According to DFT-HSE06, the (010) facet of Cl$_{2}$CuLi$_{4}$N in Immm (14.7 Å film) has a theoretical E$_{g}$ of 0.92 eV.
At the DFT-PBEsol level, Au$_{3}$Ni in P4/mmm shows a formation enthalpy of 0.04 eV per atom.
According to DFT-HSE06, chalcopyrite CuGaS$_{2}$ (+1.5% biaxial strain in the (001) plane) has a unit cell dimension a of 5.446 Å, a lattice parameter c of 10.35 Å, a theoretical density of 4.270 g cm⁻³, a mean distance to the closest neighbouring atom of 2.309 Å, a shortest center-to-vertex distance in the S coordination polyhedron of 2.298 Å and a strain along the (001) plane normal of -1.732 %. In experiments on unstrained CuGaS2 (chalcopyrite, I-42d), a = 5.351, c = 10.484 Å (single crystal, X-ray diffraction). In experiments on unstrained CuGaS2 (gallite, I-42d), the density is 4.35 g/cm³ (calculated from X-ray cell).
According to DFT-r2SCAN, CoNiAgAl in Pmm2 has a lowest q = 0 optical phonon frequency ν$_{opt}$ (minus sign if imaginary) of -113.3 cm-1.
At the DFT (LDA) level, Al$_{2}$Ga$_{3}$N$_{3}$O$_{3}$ in Pmm2 shows a mixing energy relative to Al$_{5}$N$_{3}$O$_{3}$ and Ga$_{5}$N$_{3}$O$_{3}$ in the Pmm2 structure of 26.95 meV per atom.
At the r2SCAN+rVV10 level, NbAs(001) [I4$_{1}$md] with a Hf$_{2}$Te(001) [C2/m] overlayer shows a closest atomic contact across the interface of 2.67 Å.
According to DFT-r2SCAN, BiHf$_{2}$ in C2/m has a volume per atom of 23.5 Å³ per atom.
According to DFT-r2SCAN, Sr2P2TeO9 in P-1 has a volume per atom of 13.9 Å³ per atom.
At the DFT-r2SCAN level, AuSi$_{3}$Sr$_{2}$ in Fmmm shows a mean Bader effective charge Q$_{B}$ of Sr of 1.40 e, a mean Bader effective charge Q$_{B}$ of Au of -1.33 e and a mean Bader effective charge Q$_{B}$ of Si of -0.49 e.
At the r2SCAN+SOC level, electrons in Bi5CuS8 in C2 (remark: The undoped crystal's own electrons and holes change the coefficient by 10 μV/K or more up to 10¹⁹ per cm³ at 300 K, up to 10²⁰ at 600 K and up to 10²⁰ at 900 K, and the second set's often at heavier doping and lower temperature too. Those values hang on the overlap, and on giving electrons and holes the same relaxation time. r2SCAN can close a real gap. HSE06 gives these bands a gap of 0.32 eV) shows a largest ratio of power factor to scattering time at 300 K of 3.1 ×10¹⁰ W/(m K² s), a largest ratio of power factor to scattering time at 600 K of 4.5 ×10¹⁰ W/(m K² s) and a largest ratio of power factor to scattering time at 900 K of 5.3 ×10¹⁰ W/(m K² s).
According to r2SCAN+U, NaFe(SO4)2 in C2/m (at 300 K) has a third-order force as a percentage of the second-order force for classical thermal displacements of 13.
At the DFT-r2SCAN level, F$_{10}$Sn$_{3}$Zr in Cmcm shows a volume per atom of 14.9 Å³ per atom.